Computed values

Lu2Ni2I in P63/mmc | r2SCAN+rVV10 | total magnetic moment per atom 0.00 μ_B/atom
AuPS4 in P42/mcm | r2SCAN | total magnetic moment per atom 0.00 μ_B/atom
TiGa5Sm3O14 in P3 | r2SCAN (remark: 4f moments left out) | total magnetic moment per atom 0.00 μ_B/atom
Ni3CdO4 in Pm-3n | r2SCAN | total magnetic moment per atom 0.20 μ_B/atom
IrP3H6 in P-31m | r2SCAN | total magnetic moment per atom 0.00 μ_B/atom
CoBa2SbO6 in C2/m | r2SCAN+U | total magnetic moment per atom 0.00 μ_B/atom
BiSrNa3O5 in P-1 | r2SCAN | total magnetic moment per atom 0.00 μ_B/atom
PbTi(BO3)2 in R-3 | r2SCAN | total magnetic moment per atom 0.00 μ_B/atom
Li2Ba2O3 in I213 | HSE06 | total magnetic moment per atom 0.00 μ_B/atom
Co3Ta4B2 in Cmmm | PBE | total magnetic moment per atom 0.00 μ_B/atom
CdAu in P-31m | r2SCAN | total magnetic moment per atom 0.00 μ_B/atom
Pd2KP in P4/nmm | r2SCAN | total magnetic moment per atom 0.00 μ_B/atom